crystal; space group; theory; result
Ta2VC3; Immm; PET-OMat-S (machine-learned potential); "unit cell volume (12 atoms) 127.3 Å³; volume per atom 10.61 Å³"
CuAu-type CuInSe2; -; r²SCAN; "unit cell volume 98.45 Å³; number of atoms in the cell 4"